First-principles data

r2SCAN+U gives Co2MnO4 (manganese cobaltite) in P4122 a G of 68 GPa and a modulus of elasticity of 180 GPa. r2SCAN predicts that Cd2V2O7 (cadmium pyrovanadate) in C2/m has a G of 30 GPa and a modulus of elasticity of 81 GPa. r2SCAN gives Bi2Si3O9 in P63/m a G of 46 GPa and a modulus of elasticity of 109 GPa. r2SCAN+U gives ScNi8B15O32 in P1 a G of 108 GPa and a modulus of elasticity of 273 GPa. r2SCAN gives Ti9O2N4 in C2/m a G of 110 GPa and a modulus of elasticity of 282 GPa. r2SCAN predicts that TiZrCSe in P-3m1 has a G of 118 GPa, a modulus of elasticity of 285 GPa, a Poisson's ratio (μ) of 0.21, a theoretical density of 6.37 g/cm^3, a bulk modulus −V(∂P/∂V) of 163 GPa and a Ranganathan–Ostoja-Starzewski anisotropy index of 0.08. r2SCAN predicts that Pd4Zr3 in R-3 has a G of 31.7 GPa, a modulus of elasticity of 89.0 GPa, a Poisson's ratio (μ) of 0.41, a theoretical density of 9.19 g/cm^3, a bulk modulus −V(∂P/∂V) of 156 GPa and a Ranganathan–Ostoja-Starzewski anisotropy index of 0.48. r2SCAN predicts that ordered ZrGe0.125Si0.875 in P-1 has a G of 96 GPa and a modulus of elasticity of 236 GPa. r2SCAN predicts that AlCuPt4 in C2/m has a G of 76 GPa and a modulus of elasticity of 206 GPa. Experiment gives PuSi (Pnma) a density of 10.152 g/cm³ (X-ray). r2SCAN gives PuSi (plutonium monosilicide) in Pnma a G of 54.7 GPa, a modulus of elasticity of 133 GPa, a Poisson's ratio (μ) of 0.22, a theoretical density of 10.1 g/cm^3, a bulk modulus −V(∂P/∂V) of 78.5 GPa and a Ranganathan–Ostoja-Starzewski anisotropy index of 0.29. r2SCAN predicts that chalcopyrite zinc silicon phosphide in I-42d has a G of 60 GPa and a modulus of elasticity of 148 GPa. r2SCAN predicts that GaTa2N in P63/mmc has a G of 110 GPa, a modulus of elasticity of 286 GPa, a Poisson's ratio (μ) of 0.30, a theoretical density of 13.6 g/cm^3, a bulk modulus −V(∂P/∂V) of 234 GPa and a Ranganathan–Ostoja-Starzewski anisotropy index of 0.60. r2SCAN predicts that MnHf2 in Fd-3m has a G of 61 GPa and a modulus of elasticity of 152 GPa. r2SCAN predicts that K2U3O20I4 in P-1 has a G of 18 GPa and a modulus of elasticity of 44 GPa. r2SCAN predicts that Zn2Na2Si2O7 in Ama2 has a G of 41 GPa and a modulus of elasticity of 103 GPa. r2SCAN+rVV10 gives Zn2Ca3Li2P4 in P-3m1 a G of 48 GPa and a modulus of elasticity of 116 GPa. r2SCAN gives Ga2Pt9Sb in P4/mmm a G of 65.7 GPa, a modulus of elasticity of 180 GPa, a Poisson's ratio (μ) of 0.37, a theoretical density of 18 g/cm^3, a bulk modulus −V(∂P/∂V) of 229 GPa and a Ranganathan–Ostoja-Starzewski anisotropy index of 0.08. r2SCAN+rVV10 predicts that Sn3SrS4 in Pm has a G of 24.8 GPa, a modulus of elasticity of 62.0 GPa, a Poisson's ratio (μ) of 0.25, a theoretical density of 4.77 g/cm^3, a bulk modulus −V(∂P/∂V) of 40.3 GPa and a Ranganathan–Ostoja-Starzewski anisotropy index of 1.2. r2SCAN gives AlPt3Y2Si4 in P-4m2 a G of 51.9 GPa, a modulus of elasticity of 140 GPa, a Poisson's ratio (μ) of 0.35, a theoretical density of 8.73 g/cm^3, a bulk modulus −V(∂P/∂V) of 150 GPa and a Ranganathan–Ostoja-Starzewski anisotropy index of 0.75. r2SCAN gives Nb10Ge7 in P-31m a G of 96.5 GPa, a modulus of elasticity of 247 GPa, a Poisson's ratio (μ) of 0.28, a theoretical density of 8.39 g/cm^3, a bulk modulus −V(∂P/∂V) of 186 GPa and a Ranganathan–Ostoja-Starzewski anisotropy index of 0.23. r2SCAN predicts that Pd2GdGe2 in I4/mmm has a G of 40.9 GPa, a modulus of elasticity of 110 GPa, a Poisson's ratio (μ) of 0.35, a theoretical density of 9.31 g/cm^3, a bulk modulus −V(∂P/∂V) of 120 GPa and a Ranganathan–Ostoja-Starzewski anisotropy index of 0.38. r2SCAN gives Zn3Ni2Ca in P6/mmm a G of 40.6 GPa, a modulus of elasticity of 107 GPa, a Poisson's ratio (μ) of 0.32, a theoretical density of 6.37 g/cm^3, a bulk modulus −V(∂P/∂V) of 97.6 GPa and a Ranganathan–Ostoja-Starzewski anisotropy index of 0.04. r2SCAN gives RuSeS in P213 a G of 115 GPa and a modulus of elasticity of 281 GPa. r2SCAN gives Ti3C2H in R3m a G of 131 GPa and a modulus of elasticity of 321 GPa.